Pt3Ga2Sb (Cmcm) was studied in r2SCAN, where its absorption of a small sphere in water (400 to 700 nm) equals 17 μm²/μm³ and its absorption of a small sphere in water (700 to 1350 nm) equals 6.1 μm²/μm³. Within r2SCAN, Ti₄SiN₃ (P6₃/mmc, No. 194) is found to have an absorption of a small sphere in water (400 to 700 nm) of 23 μm²/μm³ and an absorption of a small sphere in water (700 to 1350 nm) of 4.0 μm²/μm³.